formula & symmetry & functional & result \\
\hline
KRbMg$_3$GeP$_4$ & #3 & PET-MAD-S 1.6+D3(BJ) (machine-learned potential) & cell volume V 244.6 Å³; number of atoms in the cell 10 \\
HfZrSn & #139 & r2SCAN meta-GGA & cell volume V 270.7 Å³; number of atoms in the cell 12 \\
MgAl$_2$HfN$_4$ & #7 & r2SCAN meta-GGA & cell volume V 191.7 Å³; number of formula units Z 2 \\
Ta$_3$Cr$_2$ & #139 & HSEsol & cell volume V (Z = 2) 149.5 Å³ \\
Ba$_4$SnSiS$_8$ & #6 & r2SCAN meta-GGA & cell volume V 402.5 Å³; number of formula units Z 1; volume per atom 28.75 Å³ \\
CoNiSi$_2$ & #11 & r2SCAN meta-GGA & cell volume V 88.86 Å³; number of formula units Z 2 \\
ScCoSi$_2$ & #63 & r2SCAN meta-GGA & cell volume V 236.0 Å³; number of formula units Z 4; volume per atom 14.75 Å³ \\
Ag2Au2Sn & R-3m & r²SCAN+rVV10 & cell volume V (hexagonal axes, 15 atoms) 279.8 Å³ \\
NaCuMnTe$_2$ & #156 & r2SCAN meta-GGA & cell volume V 128.3 Å³; number of atoms in the cell 5; volume per atom 25.66 Å³ \\
Sn₂SSeTe₂ & #1 & DFT (PBEsol) & cell volume V 735.3 Å³; number of atoms in the cell 24 \\
L12 AlCu3 & Pm-3m & rVV10 & cell volume V (4 atoms) 50.66 Å³; volume per atom 12.67 Å³ \\
MgW6O12 & R3 & r2SCAN meta-GGA & cell volume V (hexagonal axes) 731.9 Å³; number of atoms in the cell 57; volume per atom 12.84 Å³ \\
Ag$_2$TeI$_6$ & #162 & r2SCAN meta-GGA & cell volume V (9 atoms) 326.1 Å³ \\
ZnMoO4 & I-4 & r2SCAN meta-GGA & cell volume V 299.5 Å³; number of formula units Z 2 \\
V$_7$Cu & #229 & r2SCAN meta-GGA & cell volume V (Z = 2) 207.6 Å³ \\
Ba$_8$Pt$_3$Ag$_2$ & #12 & r2SCAN meta-GGA & cell volume V 1132 Å³; number of formula units Z 2 \\